First-principles data

DFT (r2SCAN) predicts that Ti(SeO3)2 [P21/c] has a calculated density of 3.95 g/cm³, a formation energy with respect to competing phases of -55 meV atom⁻¹ and a cohesion energy of 4.59 eV atom⁻¹.
r2SCAN+rVV10 gives Y2PbTe [R-3m] a calculated density of 7.05 g/cm³, a formation energy with respect to competing phases of 16 meV atom⁻¹, a cohesion energy of 4.78 eV atom⁻¹ and a total density of states (TDOS) at E_F of 0.16 per eV per atom.
DFT (r2SCAN) predicts that CaPtO2 [P4/mbm] has a calculated density of 8.14 g/cm³ and a cohesion energy of 5.15 eV atom⁻¹.
DFT (r2SCAN) gives Tc2Ge [Pnma] a calculated density of 10.40 g/cm³, a formation energy with respect to competing phases of 149 meV atom⁻¹, a cohesion energy of 5.44 eV atom⁻¹ and a total density of states (TDOS) at E_F of 0.77 per eV per atom.
r2SCAN+rVV10 gives C22H26CdN4O6 [C2] a calculated density of 1.72 g/cm³.
In the lab, PdHg (potarite, P4/mmm) shows a density of 15.09 g/cm³ (calculated from cell, X-ray). DFT (r2SCAN) gives PdHg [P213] a calculated density of 14.04 g/cm³, a formation energy with respect to competing phases of 74 meV atom⁻¹, a cohesion energy of 2.42 eV atom⁻¹ and a total density of states (TDOS) at E_F of 0.41 per eV per atom.
r2SCAN+rVV10 gives Y8C3O2 [C2/m] a calculated density of 5.08 g/cm³, a formation energy with respect to competing phases of 35 meV atom⁻¹, a cohesion energy of 6.19 eV atom⁻¹ and a total density of states (TDOS) at E_F of 0.47 per eV per atom.
DFT (r2SCAN) gives Pb2ZrTiO6 [Cc] a calculated density of 7.89 g/cm³.
DFT (r2SCAN) gives Hf4B2BiS [P-6m2] a calculated density of 11.60 g/cm³, a formation energy with respect to competing phases of -4 meV atom⁻¹, a cohesion energy of 6.34 eV atom⁻¹ and a total density of states (TDOS) at E_F of 0.37 per eV per atom.
r2SCAN+rVV10 gives Cs2LiInBi2 [P-4m2] a calculated density of 5.97 g/cm³, a formation energy with respect to competing phases of 8 meV atom⁻¹, a cohesion energy of 2.39 eV atom⁻¹ and a total density of states (TDOS) at E_F of 0.04 per eV per atom.
DFT (r2SCAN) predicts that SrAg3GaSe4 [Pnma] has a calculated density of 5.55 g/cm³, a formation energy with respect to competing phases of 56 meV atom⁻¹ and a cohesion energy of 3.36 eV atom⁻¹.
DFT (r2SCAN) predicts that KSr(CO3)F [P-6m2] has a calculated density of 3.04 g/cm³, a formation energy with respect to competing phases of 8 meV atom⁻¹ and a cohesion energy of 5.41 eV atom⁻¹.
r2SCAN+rVV10 gives glassy (SrO)0.471(Al2O3)0.176(SiO2)0.353 (remark: a learned potential made the glass) a mass density (ρ) of 3.49 g/cm³.
r2SCAN+U predicts that AcVO3 [Imma] has a calculated density of 8.56 g/cm³.
DFT (r2SCAN) gives Fe3SnSi [Pm] a calculated density of 6.55 g/cm³, a formation energy with respect to competing phases of 44 meV atom⁻¹, a cohesion energy of 4.51 eV atom⁻¹ and a total density of states (TDOS) at E_F of 0.39 per eV per atom.
DFT (r2SCAN) predicts that ordered CuIn0.5Al0.5S2 [I-4] has a calculated density of 4.18 g/cm³, a formation energy with respect to competing phases of 5 meV atom⁻¹ and a cohesion energy of 4.00 eV atom⁻¹.
DFT (r2SCAN) predicts that ZrCrSi [P4/nmm] has a calculated density of 5.72 g/cm³, a formation energy with respect to competing phases of -4 meV atom⁻¹, a cohesion energy of 5.27 eV atom⁻¹ and a total density of states (TDOS) at E_F of 0.38 per eV per atom.
r2SCAN+rVV10 predicts that glassy (In2O3)0.273(Al2O3)0.165(SiO2)0.288(SnO2)0.273 (remark: a learned potential made the glass) has a mass density (ρ) of 5.25 g/cm³.
r2SCAN+rVV10 gives glassy (Al2O3)0.587(SrO)0.413 (remark: a learned potential made the glass) a mass density (ρ) of 3.443 g/cm³, a modulus of elasticity of 98.126 GPa, an average cation coordination number of 4.929, an avg. bond length of 2.084 Å and a formation energy per atom (E_form) of -3.258 eV atom⁻¹.
DFT (r2SCAN) predicts that BeGeSe3 [Cc] has a calculated density of 4.67 g/cm³, a formation energy with respect to competing phases of 74 meV atom⁻¹ and a cohesion energy of 3.54 eV atom⁻¹.
r2SCAN+rVV10 predicts that YAgTeS [P3m1] has a calculated density of 5.42 g/cm³ and a cohesion energy of 4.57 eV atom⁻¹.
DFT (r2SCAN) gives Cu3MnS4 [P-43m] a calculated density of 3.94 g/cm³, a formation energy with respect to competing phases of 40 meV atom⁻¹ and a cohesion energy of 3.80 eV atom⁻¹.
r2SCAN+rVV10 predicts that glassy (Bi2O3)0.22(SiO2)0.317(TeO2)0.463 (remark: a learned potential made the glass) has a mass density (ρ) of 5.961 g/cm³, a modulus of elasticity of 47.701 GPa, an average cation coordination number of 4.527, an avg. bond length of 2.038 Å and a formation energy per atom (E_form) of -1.701 eV atom⁻¹.
DFT (r2SCAN) predicts that Ruddlesden–Popper Sr4Ru3O10 [Cmce] has a calculated density of 6.20 g/cm³, a formation energy with respect to competing phases of -1 meV atom⁻¹, a cohesion energy of 5.38 eV atom⁻¹ and a total density of states (TDOS) at E_F of 0.16 per eV per atom.